Calculated properties

At the r2SCAN shifted to the HSE06 gap + spin-orbit coupling level, the bismuth scandium oxide Bi$_{3}$ScO$_{6}$ (#14) shows a n(589 nm) nearly ⊥ ab of 2.64, a refractive index n along [010] at λ = 589 nm of 2.65 and a refractive index at 589 nm for light polarized at 3° to a of 2.68.
According to r2SCAN shifted to the HSE06 gap, AgCu(SeO$_{4}$)$_{2}$ (#2) has a refractive index at 589 nm for light polarized at 16° to a of 2.34, a refractive index for 589 nm light polarised at an angle of 48° to the b-axis of 2.96 and a refractive index (589 nm, 40° from c) of 3.79.